Calculated properties

formula & space group & theory & result \\
\hline
TaReB & Cmcm & PBE & unit cell volume 150.7 Å³; number of formula units Z 4 \\
B₂NP & Cmm2, #35 & PBE+D3(BJ) & unit cell volume (Z = 2) 100.2 Å³ \\
ZnNa₂SiS₂Se₂ & Fmm2, #42 & PBEsol & unit cell volume 766.1 Å³; number of formula units Z 4; volume per atom 23.94 Å³ \\
HfTiSi4 & Amm2 & PBE & unit cell volume 184.6 Å³; number of atoms in the cell 12; volume per atom 15.38 Å³ \\
PdOsLu & P1, #1 & r²SCAN & unit cell volume (69 atoms) 1223 Å³; volume per atom 17.73 Å³ \\
Y4TaN5 & I4 & r²SCAN & unit cell volume (20 atoms) 273.8 Å³ \\
ThAsTe & P4/nmm, #129 & r2SCAN+rVV10 & unit cell volume (Z = 2) 163.9 Å³ \\
AlGa₂CdBa & I4̄m2, #119 & r²SCAN & unit cell volume (10 atoms) 236.7 Å³ \\